First-principles data

orthorhombic platinum digermanide (PtGe$_{2}$) in Pnnm; DFT (r2SCAN); lowest optical phonon frequency at Γ (imaginary shown as negative): 80.62 cm-1
hexagonal NaNd$_{3}$GeS$_{7}$ in P6$_{3}$, evaluated at temperature T = 600 K; DFT (r2SCAN); third-order force as a percentage of the second-order force for classical thermal displacements: 24; percentage share of four-phonon interactions in the scattering of heat-conducting phonons: 8; coherences' conductivity κ$_{C}$ as a percentage of total lattice thermal conductivity: 23